Computed values

[DFT-r2SCAN] trigonal NaAg4Pb2O6 in P31m: density = 8.08 g/cm³, energy above competing phases = 29 meV/atom, cohesive energy = 3.45 eV/atom, states at Fermi level = 0.10 per eV per atom
[DFT-r2SCAN] hexagonal SrIr3Si2 in P6/mmm: density = 11.87 g/cm³, cohesive energy = 6.24 eV/atom, states at Fermi level = 0.32 per eV per atom
[HSEsol] Ba2SrAg3P3 in P-62m: calculated least direct gap = 0.83 eV, density = 5.85 g/cm³, energy above competing phases = 36 meV/atom
[PBEsol with the coupling to phonons] cubic Li2MgIn in Fm-3m: Sommerfeld coefficient γ = 4.00 mJ/(mol K²)
[DFT-r2SCAN] Na2SrMnV2O8 in P21/c: mean binding energy of the Na = 2.76 eV per atom, swelling with the Na, against the emptied crystal = 8.7 %, mean voltage for removing all the Na = 2.76 V, energy above rivals with all the Na removed = 10 meV per atom, energy above rivals once emptied of Na = 10 meV per atom
[VASP (HSE06 on PBE+U geometries)] 4 nm film of Ga28In8N36 doped with mercury: log10 of the SRH lifetime = -4.22 s, log10 of the internal quantum efficiency at 10 A/cm² = 1.91 %
[DFT-r2SCAN] hexagonal Zr3SbH in P6_3/mmc: formation energy = -0.48 eV/atom
[DFT-r2SCAN] orthorhombic GdAg2 in Imma: net magnetic moment = 2.56 μB/atom
[DFT-r2SCAN] orthorhombic Pa3Ru6Ga5 in Immm: formation energy = -0.38 eV/atom
[r2SCAN+rVV10] rhombohedral Ca3BiS3I3 in R-3m: formation energy = -1.65 eV/atom
[GW (G0W0 from PBE)] hexagonal lithium phosphide in P6_3/mmc, +1.5% biaxial strain in the (11-20) plane, other dimensions held: calculated band gap = 1.46 eV
[DFT-HSE06] tetragonal RbTlBr3 in P4/mmm: calculated band gap = 2.97 eV